{"compound": "orthorhombic LiAgS", "space_group": "Cmcm", "method": "PET-OMAD-S (machine-learned potential)", "unit-cell volume [Å³]": 213.9, "number of formula units Z": 4}
{"compound": "rhombohedral Pb3CaS4", "space_group": "R-3m", "method": "r2SCAN meta-GGA", "unit-cell volume (hexagonal axes, 24 atoms) [Å³]": 620.9}
{"compound": "tetragonal AlHg2LiSe4", "space_group": "I-4", "method": "r2SCAN meta-GGA", "unit-cell volume (16 atoms) [Å³]": 415.6}
{"compound": "orthorhombic LiScBaSSe2", "space_group": "Cmcm", "method": "GGA-PBEsol", "unit-cell volume (Z = 4) [Å³]": 545.3}
{"compound": "cubic Al", "space_group": "Fm-3m", "method": "GGA-PBE", "unit-cell volume (4 atoms) [Å³]": 65.71}
{"compound": "monoclinic PdGeO4", "space_group": "C2/m", "method": "r2SCAN+rVV10", "unit-cell volume [Å³]": 132.4, "number of atoms in the cell": 12}
{"compound": "AuIn2", "space_group": "Fm-3m", "method": "r2SCAN meta-GGA", "unit-cell volume (12 atoms) [Å³]": 284.7}
{"compound": "monoclinic Sn4Ni3Co3S4", "space_group": "Cm", "method": "r2SCAN meta-GGA", "unit-cell volume [Å³]": 440.7, "number of atoms in the cell": 28}
{"compound": "rhombohedral Al2CdSiO6", "space_group": "R3", "method": "MACE-MPA-0 (machine-learned potential)", "unit-cell volume (hexagonal axes, 60 atoms) [Å³]": 581.6}
{"compound": "hexagonal HfC", "space_group": "P6_3mc", "method": "GGA-PBE", "unit-cell volume (8 atoms) [Å³]": 126.2}
{"compound": "monoclinic Au4Nb", "space_group": "C2/m", "method": "SevenNet-l3i5 (machine-learned potential)", "unit-cell volume [Å³]": 179.1, "number of atoms in the cell": 10}
{"compound": "tetragonal AgZn3Ba4Ge4", "space_group": "I-42m", "method": "HSEsol", "unit-cell volume (Z = 2) [Å³]": 625.7, "volume per atom [Å³]": 26.07}
{"compound": "monoclinic Pt2GeSiTe2", "space_group": "Cm", "method": "r2SCAN+rVV10", "unit-cell volume [Å³]": 500.4, "number of formula units Z": 4}
{"compound": "orthorhombic GaAu2Y2", "space_group": "Cmmm", "method": "rev-vdW-DF2", "unit-cell volume [Å³]": 219.8, "number of formula units Z": 2}
{"compound": "CsAu2UI8", "space_group": "C2/m", "method": "r2SCAN+rVV10", "unit-cell volume [Å³]": 1015, "number of formula units Z": 2, "volume per atom [Å³]": 42.30}
{"compound": "SrIn3", "space_group": "R-3m", "method": "GGA-PBEsol", "unit-cell volume (hexagonal axes) [Å³]": 352.1, "number of formula units Z": 3}
{"compound": "C11H10N2O", "space_group": "Cc", "method": "r2SCAN+rVV10", "unit-cell volume (Z = 4) [Å³]": 829.4}
{"compound": "ZnCrF6", "space_group": "R-3", "method": "r2SCAN+rVV10", "unit-cell volume (hexagonal axes, Z = 3) [Å³]": 274.6, "volume per atom [Å³]": 11.44}
{"compound": "monoclinic Zn11CoMg", "space_group": "C2/m", "method": "r2SCAN meta-GGA", "unit-cell volume [Å³]": 376.5, "number of formula units Z": 2}
{"compound": "triclinic SiB2O5", "space_group": "P1", "method": "r2SCAN+rVV10", "unit-cell volume (8 atoms) [Å³]": 102.6}
{"compound": "tetragonal Au3BaSi", "space_group": "P4/nmm", "method": "PET-MAD-S 1.6 (machine-learned potential)", "unit-cell volume [Å³]": 228.9, "number of formula units Z": 2}
{"compound": "Heusler InPd2Sc", "space_group": "Fm-3m", "method": "GGA-PBEsol", "unit-cell volume (Z = 4) [Å³]": 272.9, "volume per atom [Å³]": 17.05}
{"compound": "Ca6Ge2NS", "space_group": "P21/c", "method": "r2SCAN+rVV10", "unit-cell volume (Z = 2) [Å³]": 493.6}
{"compound": "triclinic Hf3Lu4O12", "space_group": "P-1", "method": "HSE06 hybrid DFT", "unit-cell volume (19 atoms) [Å³]": 241.5, "volume per atom [Å³]": 12.71}
{"compound": "orthorhombic Cu2Pu", "space_group": "Imma", "method": "r2SCAN meta-GGA", "unit-cell volume [Å³]": 213.2, "number of atoms in the cell": 12}
{"compound": "SmAs2O4Br", "space_group": "P4/mmm", "method": "r2SCAN meta-GGA", "unit-cell volume [Å³]": 119.8, "number of atoms in the cell": 8, "volume per atom [Å³]": 14.97}
{"compound": "tetragonal Cu2Zr2GeSiAs2", "space_group": "P-4m2", "method": "GGA-PBEsol", "unit-cell volume (8 atoms) [Å³]": 127.5}
{"compound": "orthorhombic Zn2PtCa3", "space_group": "Pnma", "method": "r2SCAN meta-GGA", "unit-cell volume (24 atoms) [Å³]": 620.6}
{"compound": "triclinic AlAg2AsS4", "space_group": "P1", "method": "PET-MAD-S 1.6 (machine-learned potential)", "unit-cell volume [Å³]": 176.3, "number of formula units Z": 1}
{"compound": "Cs3RbO2", "space_group": "R-3m", "method": "GGA-PBEsol", "unit-cell volume (hexagonal axes) [Å³]": 1196, "number of formula units Z": 6}
{"compound": "rhombohedral Fe8CrNb3", "space_group": "R3m", "method": "r2SCAN meta-GGA", "unit-cell volume (hexagonal axes) [Å³]": 482.4, "number of atoms in the cell": 36}
{"compound": "tetragonal CdMgGe2P4", "space_group": "I-4", "method": "DFT-LDA", "unit-cell volume [Å³]": 343.9, "number of formula units Z": 2}